Calculated properties

| Formula | Symmetry | Method | Result |
|---|---|---|---|
| SrAlSb | Pnma | r2SCAN+rVV10 | partial DOS of Sr 4d states at E$_F$ per eV and Sr atom 0.058; partial DOS of Al 3p states at E$_F$ per eV and Al atom 0.096; partial DOS of Sb 5s states at E$_F$ per eV and Sb atom 0.007; partial DOS of Sb 5p states at E$_F$ per eV and Sb atom 0.044 |
| Sr$_6$LiMgIn$_4$ | C2/m | r2SCAN+D3(BJ) | average DOS within approximately ±0.4 eV of the Fermi level 0.661 states/eV per atom |